Simulation summary

Calculations on SnGeO4 [Cmmm] with r2SCAN+rVV10 yield a unit cell volume (156 atoms) of 1665 Å³. With HSE06+D3, we obtain for Au3Sb(NO2)4(NO3)16 [P-1] a unit cell volume (Z = 1) of 1066 Å³ and a volume per atom of 13.32 Å³. Calculations on Nb3CN2 [Amm2] with rev-vdW-DF2 yield a unit cell volume of 140.6 Å³, a number of formula units Z of 2 and a volume per atom of 11.72 Å³. Calculations on Ni27MnO28 [C2/m] with r2SCAN+U yield a unit cell volume (112 atoms) of 1032 Å³ and a volume per atom of 9.210 Å³. With r2SCAN meta-GGA, we obtain for Ba2MgGe2O7 [P-421m] a unit cell volume (Z = 2) of 391.2 Å³. With GFN1-xTB (tight binding), we obtain for Bi3AsTe6 [R3m] a unit cell volume (hexagonal axes) of 860.9 Å³, a number of atoms in the cell of 30 and a volume per atom of 28.70 Å³. Calculations on TiAl2 [Cmmm] with RPBE yield a unit cell volume of 194.3 Å³ and a number of formula units Z of 4. With r2SCAN meta-GGA, we obtain for BaNiRhZn [R3m] a unit cell volume (hexagonal axes) of 265.4 Å³, a number of formula units Z of 3 and a volume per atom of 22.12 Å³.